Calculated properties

formula	symmetry	theory	result
monoclinic Cs5IF4	C2/m	r2SCAN+rVV10	number of electrons in occupied 5p states per Cs atom 5.9; occupied Cs 5p band centre relative to the VBM -7.33 eV; number of electrons in occupied 5p states per I atom 5.7; occupied I 5p band centre relative to the VBM -0.91 eV; number of electrons in occupied 2p states per F atom 5.8; occupied F 2p band centre relative to the VBM -2.28 eV
triclinic MgTi8O16	P1	r2SCAN+U	number of electrons in occupied 3d states per Ti atom 1.9; occupied Ti 3d band centre relative to the VBM -5.61 eV; number of electrons in occupied 2p states per O atom 5.0; occupied O 2p band centre relative to the VBM -5.19 eV
rhombohedral SnTcF6	R-3	r2SCAN meta-GGA	number of electrons in occupied 5s states per Sn atom 1.9; occupied Sn 5s band centre relative to the VBM -3.27 eV; number of electrons in occupied 5p states per Sn atom 0.6; occupied Sn 5p band centre relative to the VBM -5.31 eV; number of electrons in occupied 4d states per Tc atom 4.5; occupied Tc 4d band centre relative to the VBM -3.43 eV
orthorhombic Hf4MnGa3	Pmm2	r2SCAN meta-GGA	number of electrons in occupied 4p states per Ga atom 2.5; EF-referenced center of mass of the occupied Ga 4p partial DOS -2.72 eV
hexagonal Sc3CuAl3Sn2	P-62m	r2SCAN meta-GGA	number of electrons in occupied 5s states per Sn atom 1.3; EF-referenced center of mass of the occupied Sn 5s partial DOS -8.19 eV; number of electrons in occupied 5p states per Sn atom 3.1; EF-referenced center of mass of the occupied Sn 5p partial DOS -3.08 eV
tetragonal Sr2Au4Ga3Si	P-4m2	r2SCAN meta-GGA	number of electrons in occupied 5d states per Au atom 9.6; EF-referenced center of mass of the occupied Au 5d partial DOS -5.24 eV; number of electrons in occupied 4s states per Ga atom 1.5; EF-referenced center of mass of the occupied Ga 4s partial DOS -6.42 eV; number of electrons in occupied 4p states per Ga atom 2.5; EF-referenced center of mass of the occupied Ga 4p partial DOS -3.09 eV
tetragonal Ni5B3	I4/mcm	r2SCAN meta-GGA	number of electrons in occupied 3d states per Ni atom 8.8; EF-referenced center of mass of the occupied Ni 3d partial DOS -2.55 eV; number of electrons in occupied 2p states per B atom 2.7; EF-referenced center of mass of the occupied B 2p partial DOS -5.21 eV
rhombohedral KAsF6 (potassium hexafluoroarsenate)	R-3m	r2SCAN meta-GGA	number of electrons in occupied 3p states per K atom 6.0; occupied K 3p band centre relative to the VBM -8.90 eV; number of electrons in occupied 4s states per As atom 0.6; occupied As 4s band centre relative to the VBM -8.41 eV; number of electrons in occupied 4p states per As atom 0.9; occupied As 4p band centre relative to the VBM -4.66 eV
Ba2PdIrO6	I4/m	r2SCAN meta-GGA	number of electrons in occupied 2p states per O atom 5.0; occupied O 2p band centre relative to the VBM -3.28 eV
trigonal Nb4Au2CN	P-3m1	r2SCAN meta-GGA	number of electrons in occupied 2p states per N atom 4.0; EF-referenced center of mass of the occupied N 2p partial DOS -6.64 eV
tetragonal Zr2TiAs2	P4/mbm	r2SCAN meta-GGA	number of electrons in occupied 4p states per As atom 3.7; EF-referenced center of mass of the occupied As 4p partial DOS -4.42 eV
monoclinic BaIn2Sn3	C2/m	r2SCAN meta-GGA	number of electrons in occupied 5p states per Ba atom 6.0; EF-referenced center of mass of the occupied Ba 5p partial DOS -14.34 eV; number of electrons in occupied 5s states per In atom 1.4; EF-referenced center of mass of the occupied In 5s partial DOS -5.15 eV; number of electrons in occupied 5p states per In atom 2.0; EF-referenced center of mass of the occupied In 5p partial DOS -3.29 eV